Calculated properties

[DFT (r2SCAN)] Cu6ZnO8 (Fm-3m): Drude plasma energy ħΩ_p = 1.57 eV, rms band velocity at the Fermi level = 2.48 ×10⁵ m/s, ρλ = 53.9 ×10⁻¹⁶ Ω m², current spin polarization = 85 %
[DFT (PBEsol)] Ga2BAlN3As (Pm): mean atomic volume = 11.8 Å³ per atom
[DFT (r2SCAN)] La6MgSn2S14 (P3): bulk/shear modulus ratio = 2.06, longitudinal elastic wave velocity (v_l) = 4.63 km/s, transverse sound velocity = 2.52 km/s, Debye-averaged speed of sound = 2.81 km/s, Debye temp. = 288 K, minimum phonon thermal conductivity = 0.64 W m⁻¹ K⁻¹
[r²SCAN+rVV10 with HSE06 band edges] ZnBeTe2 (Pmn21), Zn-site Li, under the most favorable growth conditions for the defect: defect formation enthalpy with the Fermi energy at midgap = -0.31 eV